{"compound": "Na4Mg4Pb3", "space_group": "Immm, #71", "method": "r²SCAN", "density [g/cm³]": 4.81, "cohesive energy [eV/atom]": 1.99, "states at Fermi level [per eV per atom]": 0.07}
{"compound": "amorphous Fe0.55B0.19P0.18Zr0.08 alloy", "method": "r²SCAN", "remark": "a learned potential made the glass", "density [g/cm³]": 6.54}
{"compound": "a-Al0.52Y0.48O1.5", "method": "r²SCAN+rVV10", "remark": "a learned potential made the glass", "density [g/cm³]": 4.214, "Young's modulus [GPa]": 125.922, "mean coordination of the cations": 5.342, "mean bond length [Å]": 2.090, "formation energy [eV/atom]": -3.540}
{"compound": "CsZnP", "space_group": "P4/nmm", "method": "r²SCAN", "density [g/cm³]": 4.72, "energy above competing phases [meV/atom]": 39, "cohesive energy [eV/atom]": 2.34}
{"compound": "Zn2SiO4-III", "method": "r²SCAN", "density [g/cm³]": 4.27, "energy above competing phases [meV/atom]": 14, "cohesive energy [eV/atom]": 4.96, "lab value": "Zn2SiO4 (willemite, R-3): density = 3.9 g/cm³"}
{"compound": "Hf3TiZr4N2", "space_group": "Fmmm, #69", "method": "r²SCAN", "density [g/cm³]": 8.992, "mean distance to the nearest neighbour [Å]": 2.388, "lattice constant a [Å]": 8.628, "lattice constant b [Å]": 8.995, "lattice constant c [Å]": 9.292, "mean distance from Hf to its 2 nearest neighbours [Å]": 2.241}
{"compound": "CoIrSe3", "space_group": "P2_1/c, #14", "method": "r²SCAN+rVV10", "density [g/cm³]": 9.48, "energy above competing phases [meV/atom]": 56, "cohesive energy [eV/atom]": 4.45}
{"compound": "cubic TaC", "method": "r²SCAN", "density [g/cm³]": 14.43, "energy above competing phases [meV/atom]": -30, "cohesive energy [eV/atom]": 8.47, "states at Fermi level [per eV per atom]": 0.30, "lab value": "density = 14.5 g/cm³ (NaCl type, X-ray density), cohesive energy = 8.485 eV per atom (NaCl-type)"}
{"compound": "a-Si0.64Al0.28Sr0.08O1.78", "method": "a learned potential", "density [g/cm³]": 2.524, "number density [atoms/nm³]": 69.246, "mean coordination of the cations": 4.287}
{"compound": "ScNb2Pd", "space_group": "Pmma, #51", "method": "r²SCAN", "density [g/cm³]": 7.80, "energy above competing phases [meV/atom]": 24, "cohesive energy [eV/atom]": 5.68, "states at Fermi level [per eV per atom]": 1.00}
{"compound": "CoGaGe2", "space_group": "P4/nmm, #129", "method": "r²SCAN", "density [g/cm³]": 7.22, "energy above competing phases [meV/atom]": 105, "cohesive energy [eV/atom]": 3.83, "states at Fermi level [per eV per atom]": 0.49}
{"compound": "Sc3Pd4Cu", "space_group": "R-3m, #166", "method": "r²SCAN", "remark": "elastically unstable", "density [g/cm³]": 7.80}
{"compound": "Mg5Y", "space_group": "C2/m, #12", "method": "r²SCAN", "density [g/cm³]": 2.384, "mean distance to the nearest neighbour [Å]": 3.096, "lattice constant a [Å]": 11.83, "lattice constant b [Å]": 3.724, "lattice constant c [Å]": 6.987, "β of the conventional cell [°]": 107.8}
{"compound": "La3InGa", "space_group": "Fmmm, #69", "method": "r²SCAN", "density [g/cm³]": 6.58}
{"compound": "BaCa2Si3O9", "space_group": "P-1", "method": "r²SCAN", "density [g/cm³]": 3.71, "energy above competing phases [meV/atom]": -8, "cohesive energy [eV/atom]": 6.33, "lab value": "density = 3.67 g/cm³ (walstromite)"}
{"compound": "Mo2Si5", "space_group": "I4/mmm, #139", "method": "GGA-PBEsol", "density [g/cm³]": 5.91, "energy above competing phases [meV/atom]": 188, "states at Fermi level [per eV per atom]": 0.31}
{"compound": "CuZn2GaSe4", "space_group": "I-4, #82", "method": "r²SCAN", "density [g/cm³]": 5.41, "energy above competing phases [meV/atom]": 6, "cohesive energy [eV/atom]": 3.18}
{"compound": "amorphous Ge49Se40Te11", "method": "r²SCAN+rVV10", "remark": "a learned potential made the glass", "density [g/cm³]": 4.953, "Young's modulus [GPa]": 29.606, "mean coordination": 2.993, "mean bond length [Å]": 2.533, "formation energy [eV/atom]": -0.083}
{"compound": "HfZn3", "space_group": "Cmcm, #63", "method": "r²SCAN", "density [g/cm³]": 9.91, "energy above competing phases [meV/atom]": 5, "cohesive energy [eV/atom]": 2.93, "states at Fermi level [per eV per atom]": 0.34}
{"compound": "La2GeSi3", "space_group": "Pmm2, #25", "method": "r²SCAN", "density [g/cm³]": 5.38}
{"compound": "kawazulite (Bi2Te2Se)", "method": "r²SCAN+rVV10", "density [g/cm³]": 7.56, "energy above competing phases [meV/atom]": -12, "cohesive energy [eV/atom]": 2.91, "lab value": "density = 8.08 g/cm³ (kawazulite, calculated from X-ray cell)"}
{"compound": "amorphous Si51B36Al13 oxide", "method": "r²SCAN+rVV10", "remark": "a learned potential made the glass", "density [g/cm³]": 2.205, "Young's modulus [GPa]": 57.7, "mean coordination of the cations": 3.67, "mean bond length [Å]": 1.565, "formation energy [eV/atom]": -2.84}
{"compound": "a-Zn0.8Al0.2O1.1", "method": "r²SCAN+rVV10", "remark": "a learned potential made the glass", "density [g/cm³]": 4.965, "Young's modulus [GPa]": 94.543, "mean coordination of the cations": 4.145, "mean bond length [Å]": 1.939, "formation energy [eV/atom]": -1.934}
{"compound": "a-Al0.48Ge0.4Zr0.12O1.76", "method": "r²SCAN+rVV10", "remark": "a learned potential made the glass", "density [g/cm³]": 4.12}
{"compound": "CsAl3P6O20", "space_group": "Aea2, #41", "method": "r²SCAN", "density [g/cm³]": 2.92}
{"compound": "a-Se0.73Te0.2Ge0.07", "method": "r²SCAN+rVV10", "remark": "a learned potential made the glass", "density [g/cm³]": 4.623, "Young's modulus [GPa]": 15.090, "mean coordination": 2.210, "mean bond length [Å]": 2.470, "formation energy [eV/atom]": 0.039}
{"compound": "Pd2Cu13", "space_group": "P-1, #2", "method": "r²SCAN", "density [g/cm³]": 9.62, "energy above competing phases [meV/atom]": 13, "cohesive energy [eV/atom]": 3.96, "states at Fermi level [per eV per atom]": 0.32}
{"compound": "Dy10GeSi9O34", "space_group": "Cm, #8", "method": "r²SCAN", "density [g/cm³]": 5.79}
{"compound": "Pt5Ga2", "space_group": "Ibam", "method": "r²SCAN", "density [g/cm³]": 17.35, "energy above competing phases [meV/atom]": 87, "cohesive energy [eV/atom]": 5.30, "states at Fermi level [per eV per atom]": 0.47}
{"compound": "a-Se0.73Si0.2Ge0.07", "method": "r²SCAN+rVV10", "remark": "a learned potential made the glass", "density [g/cm³]": 3.613, "Young's modulus [GPa]": 12.056, "mean coordination": 2.543, "mean bond length [Å]": 2.319, "formation energy [eV/atom]": -0.283}
{"compound": "Si2GeC", "space_group": "C2/m, #12", "method": "r²SCAN", "density [g/cm³]": 3.810, "mean distance to the nearest neighbour [Å]": 1.956, "lattice constant a [Å]": 11.80, "lattice constant b [Å]": 3.443, "lattice constant c [Å]": 6.147, "β of the conventional cell [°]": 100.6}
{"compound": "Fe5Ga", "space_group": "Cmmm", "method": "r²SCAN", "density [g/cm³]": 7.99}